Calculated properties

## Ru3Mo3Al2 (R32)
DFT (PBEsol) results
lowest zone-center optical phonon frequency (negative if imaginary): 98.10 cm⁻¹
phonon resistivity ρ<sub>ph</sub> perpendicular to c at room temperature: 57.43 μΩ-cm
c-axis resistivity due to electron-phonon scattering at room temperature: 48.62 μΩ-cm
e-ph coupling constant: 0.873
mean free path of electrons at room temperature: 2.248 nm

## Tl<sub>5</sub>Sr<sub>3</sub> (No. 63)
DFT (r2SCAN) results
per-atom electron population of the occupied Tl(6s) states: 1.6
centroid of the occupied Tl 6s PDOS (E<sub>F</sub> = 0): -6.32 eV
per-atom electron population of the occupied Tl(6p) states: 2.3
centroid of the occupied Tl 6p PDOS (E<sub>F</sub> = 0): -1.77 eV

## ZnCoNb (No. 189)
DFT (r2SCAN) results
T<sub>CW</sub>: -217 K

## GaInCdSe<sub>2</sub>Te<sub>2</sub> (No. 5)
DFT (r2SCAN) results
hole conductivity effective mass (directional harmonic mean): 0.296 m_e
maximum zone-centre phonon frequency ω<sub>max</sub> of the modelled cell: 236.7 cm⁻¹
E<sub>mix</sub> (ref. CdGa<sub>2</sub>Se<sub>2</sub>Te<sub>2</sub> and CdIn<sub>2</sub>Se<sub>2</sub>Te<sub>2</sub>, both C2): -0.835 meV atom⁻¹

## TiZrPb<sub>2</sub>O<sub>6</sub> (No. 160), La<sub>Pb</sub> center, Wyckoff site 3a, (x, y, z) = (0, 0, 0.5), atomic chemical potentials minimizing the defect formation energy
r²SCAN with HSE06 band edges results
remark: further charges may be stable
formation energy with the Fermi level at midgap: -0.11 eV

## V<sub>3</sub>Si<sub>2</sub>O<sub>8</sub> (No. 64)
r²SCAN+rVV10 results
bulk modulus B<sub>0</sub>: 191 GPa

## ThSe<sub>2</sub> (No. 62)
r²SCAN+rVV10 results
elastic constant C<sub>11</sub>: 140 GPa
elastic constant C<sub>12</sub>: 66.3 GPa
elastic constant C<sub>13</sub>: 60.3 GPa
elastic constant C<sub>22</sub>: 112 GPa
elastic constant C<sub>23</sub>: 70.0 GPa
elastic constant C<sub>33</sub>: 146 GPa

## Mn2Ga2Se5 (P-3m1)
r²SCAN+rVV10 results
bulk modulus B<sub>0</sub>: 42 GPa

## TaSm<sub>3</sub>O<sub>7</sub> (No. 20)
DFT (r2SCAN) results
largest squared electromechanical coupling factor for thickness-shear vibration: 0.2 %
maximum e<sub>31</sub>,f of a clamped film: 0.24 C m⁻²
maximum energy harvesting figure of merit: 0.27 GPa

## AgMgC<sub>2</sub>O<sub>6</sub> (No. 2)
DFT (r2SCAN) results
magnetic moment per atom: 0.00 μB per atom

## rhombohedral RbHoSe<sub>2</sub>(10-11) with an orthorhombic SrCaSn(101) overlayer
r²SCAN+rVV10 with HSE06 band edges results
remark: 4f levels left out
valence-band offset (film minus the substrate): 2.16 eV
conduction-band offset (film minus the substrate): 0.211 eV

## Ga<sub>2</sub>In<sub>2</sub>S<sub>3</sub>Se (No. 8)
hybrid DFT (HSE06) results
calculated minimum direct band gap: 1.849 eV

## rhombohedral Y<sub>6</sub>WO<sub>12</sub>(10-11) covered by cubic GaP(110), lattice match 2
r²SCAN+rVV10 results
separation work: 1.03 J m-2
shortest interatomic distance across the interface: 1.85 Å
dipole potential step across the interface: 1.15 eV

## In4B2N5As (P3m1)
DFT (r2SCAN) results
mean density of states in a window of roughly ±0.4 eV centred on E<sub>F</sub>: 0.166 states/eV per atom

## NbO<sub>5</sub>As (No. 85)
hybrid DFT (HSE06) results
calculated energy band gap: 4.84 eV

## Cr<sub>2</sub>SeS<sub>2</sub> (No. 71)
DFT (r2SCAN) results
AFM ordering temperature (T<sub>N</sub>): 396 K
T<sub>MFA</sub>: 505 K
T<sub>CW</sub>: 264 K
magnon bandwidth: 115 meV
maximum spin wave speed c<sub>max</sub>: 17 km/s

## PbPdS<sub>2</sub>Te (No. 12)
vdW-DF-C09 results
remark: doubtful: the gap is so narrow that the bands may be inverted
conduction-band effective mass: 0.64 m_e

## WMnZn<sub>2</sub>N<sub>4</sub> (No. 121)
DFT (r2SCAN) results
⟨V<sub>Bader</sub>⟩(Zn): 10.6 Å3
⟨V<sub>Bader</sub>⟩(Mn): 11.3 Å3
⟨V<sub>Bader</sub>⟩(W): 11.7 Å3
⟨V<sub>Bader</sub>⟩(N): 13.7 Å3

## WTaS<sub>3</sub>Te (No. 8), free-standing 2D crystal, 1-layer-thick film
r²SCAN+D3(BJ) results
cleaving energy: 0.47 J m-2

## Y<sub>5</sub>Ge<sub>2</sub>Bi (No. 140)
DFT (r2SCAN) results
⟨V<sub>Bader</sub>⟩(Y): 19.6 Å3
⟨V<sub>Bader</sub>⟩(Ge): 33.5 Å3
⟨V<sub>Bader</sub>⟩(Bi): 45.9 Å3

## Co<sub>3</sub>Mn<sub>3</sub>Ge<sub>2</sub>P (No. 189)
DFT (r2SCAN) results
ρ: 7.74 g cm⁻³
formation energy with respect to competing phases: 8 meV atom⁻¹
cohesion energy: 4.26 eV/atom
N(E<sub>F</sub>): 0.37 per eV per atom

## NiRbCsH<sub>6</sub> (No. 156)
hybrid DFT (HSE06) results
calculated minimum direct band gap: 4.27 eV
calculated E<sub>gap</sub> with SO coupling: 4.20 eV

## Sc<sub>2</sub>VO<sub>8</sub>As (No. 119), 600 K
DFT (r2SCAN) results
median MFP of heat-carrying phonons: 3.0 nm
thermal-conductivity-weighted median phonon group velocity: 2.9 km/s
median lifetime of the phonons responsible for heat conduction: 0.80 ps

## GaNi<sub>4</sub>Ca (No. 65)
DFT (r2SCAN) results
remark: metallic, and in good metals electrons carry most of the heat
Pugh ratio (K/G): 2.04
longitudinal sound velocity: 5.70 km/s
transverse elastic wave velocity v<sub>t</sub>: 3.10 km/s
v<sub>m</sub>: 3.46 km/s
T<sub>Debye</sub>: 429 K
glass limit of κ<sub>lat</sub>: 1.1 W/m-K

## Ca3Al2O6 (I4/mmm), at 600 K
DFT (r2SCAN) results
cubic-to-harmonic force ratio in percent at classical thermal displacements: 18
percentage of the inverse lifetime of heat-carrying phonons due to four-phonon collisions: 20
percent of lattice heat conduction due to interband phonon tunneling: 26

## Ca2LaPd (Pnma)
DFT (r2SCAN) results
per-atom electron population of the occupied La(5d) states: 2.5
centroid of the occupied La 5d PDOS (E<sub>F</sub> = 0): -1.26 eV
per-atom electron population of the occupied La(4f) states: 0.1
centroid of the occupied La 4f PDOS (E<sub>F</sub> = 0): -2.05 eV
per-atom electron population of the occupied Pd(4d) states: 9.4
centroid of the occupied Pd 4d PDOS (E<sub>F</sub> = 0): -3.34 eV

## FePSe (No. 14)
DFT (r2SCAN) results
ρ: 6.31 g cm⁻³
formation energy with respect to competing phases: 3 meV atom⁻¹
cohesion energy: 3.91 eV/atom
observed: density = 6.2 g/cm³ (arsenopyrite type, 298 K, X-ray density)

## CdRb<sub>2</sub>P<sub>2</sub>O<sub>7</sub> (No. 14), neutral V<sub>P</sub> center, in the phosphorus-rich limit, 4e position at fractional coordinates 0.25, 0.75, 0.59
DFT (r2SCAN) results
ΔE<sub>f</sub>: 10.64 eV

## GeTeSe (P1)
r²SCAN+rVV10 results
heat capacity per unit mass at constant volume and 298 K: 0.255 J g⁻¹ K⁻¹

## Sn<sub>2</sub>AgSb (No. 74)
PET-MAD-S 1.6 (machine-learned potential) results
volume per atom: 26.3 Å^3/atom

## C<sub>18</sub>H<sub>20</sub>O<sub>8</sub>P<sub>2</sub>Pb (No. 5)
r²SCAN+rVV10 results
⟨V<sub>Bader</sub>⟩(Pb): 23.6 Å3
⟨V<sub>Bader</sub>⟩(H): 5.8 Å3
⟨V<sub>Bader</sub>⟩(C): 10.4 Å3
⟨V<sub>Bader</sub>⟩(P): 4.1 Å3
⟨V<sub>Bader</sub>⟩(O): 17.0 Å3

## Al<sub>3</sub>NAs<sub>2</sub> (No. 119), P = 4 GPa
DFT (PBEsol) results
lowest zone-center optical phonon frequency (negative if imaginary): 71.41 cm⁻¹
direction-averaged lattice contribution to the thermal conductivity at room temperature: 16.14 W/m-K
lattice thermal conductivity perpendicular to the c axis at room temperature: 20.10 W/m-K
average κ<sub>L</sub> at room temperature (isotopically pure): 16.15 W/m-K